Calculated properties

HfO2 (space group P42/nmc) was studied in PBE, where its orientationally averaged electronic relative permittivity ε_r,∞ equals 5.024. As measured, HfO2 (phase not stated) has an electronic permittivity of 4 (from refractive index squared).

YInScAlN₄ (space group No. 8) was studied in PBE, where its orientationally averaged electronic relative permittivity ε_r,∞ equals 6.461 and its static refractive index n(0) averaged over directions equals 2.542.

LiBaAs (space group No. 194) was studied in PBEsol (remark: doubtful), where its orientationally averaged electronic relative permittivity ε_r,∞ equals 9.867 and its static refractive index n(0) averaged over directions equals 3.141.

Within PBEsol, titanium orthosilicate (space group No. 65) (remark: doubtful) is found to have an orientationally averaged electronic relative permittivity ε_r,∞ of 5.740 and a static refractive index n(0) averaged over directions of 2.396.

Within PBEsol, BaSrTiZrO6 (space group F-43m) is found to have an orientationally averaged electronic relative permittivity ε_r,∞ of 5.520.

ordered K₀.₇₅Na₀.₂₅MgSb (space group No. 107) was studied in PBEsol (remark: doubtful), where its orientationally averaged electronic relative permittivity ε_r,∞ equals 8.193 and its static refractive index n(0) averaged over directions equals 2.862.

Within PBEsol, Li4MgZn3As4 (space group P-43m) (remark: doubtful) is found to have an orientationally averaged electronic relative permittivity ε_r,∞ of 11.36 and a static refractive index n(0) averaged over directions of 3.370.

Within PBEsol, K₄ClF₃ (space group No. 221) is found to have an orientationally averaged electronic relative permittivity ε_r,∞ of 2.103, a static refractive index n(0) averaged over directions of 1.450 and a birefringence n_∥ − n_⊥ relative to the optic axis of 0.000.

Within PBEsol, ordered K₀.₇₅Na₁.₂₅S (space group No. 215) is found to have an orientationally averaged electronic relative permittivity ε_r,∞ of 3.458, a static refractive index n(0) averaged over directions of 1.860 and a birefringence n_∥ − n_⊥ relative to the optic axis of 0.000.

rutile titanium(IV) oxide (space group No. 136) was studied in PBE, where its orientationally averaged electronic relative permittivity ε_r,∞ equals 7.924 and its static refractive index n(0) averaged over directions equals 2.815. As measured, it has an electronic permittivity of 7.37 (rutile, weighted mean over directions) and a refractive index of 2.58 (rutile, single crystal, at 633 nm).

Within PBEsol, ZrSiC₂ (space group No. 156) (remark: doubtful) is found to have an orientationally averaged electronic relative permittivity ε_r,∞ of 15.69 and a static refractive index n(0) averaged over directions of 3.961.

Within PBEsol, Ba₂PI (space group No. 166) (remark: doubtful) is found to have an orientationally averaged electronic relative permittivity ε_r,∞ of 6.144, a directionally averaged lattice thermal conductivity κ_L at 300 K of 1.612 W/(m·K), a κ_L (⊥ c, 300 K) of 1.831 W/(m·K), a c-axis κ_lat at 300 K of 1.175 W/(m·K), a κ_l,avg (300 K, no isotope scattering) of 1.615 W/(m·K) and a static refractive index n(0) averaged over directions of 2.479.

Within PBEsol, HgZn₂S₃ (space group No. 119) (remark: doubtful) is found to have an orientationally averaged electronic relative permittivity ε_r,∞ of 7.572, a directionally averaged lattice thermal conductivity κ_L at 300 K of 3.180 W/(m·K), a κ_L (⊥ c, 300 K) of 4.024 W/(m·K), a κ_l,avg (300 K, no isotope scattering) of 3.272 W/(m·K) and a static refractive index n(0) averaged over directions of 2.752.

In₃BP₄ (space group No. 215) was studied in PBEsol (remark: doubtful), where its orientationally averaged electronic relative permittivity ε_r,∞ equals 13.32, its directionally averaged lattice thermal conductivity κ_L at 300 K equals 20.28 W/(m·K), its κ_l,avg (300 K, no isotope scattering) equals 20.44 W/(m·K) and its static refractive index n(0) averaged over directions equals 3.650.

sodium metatantalate (space group No. 161) was studied in PBEsol, where its orientationally averaged electronic relative permittivity ε_r,∞ equals 5.276, its static refractive index n(0) averaged over directions equals 2.297 and its birefringence n_∥ − n_⊥ relative to the optic axis equals 0.016.

Within PBEsol, Sr₃Ga₃SiGe₂H₃ (space group No. 146) (remark: doubtful) is found to have an orientationally averaged electronic relative permittivity ε_r,∞ of 16.31 and a static refractive index n(0) averaged over directions of 4.039.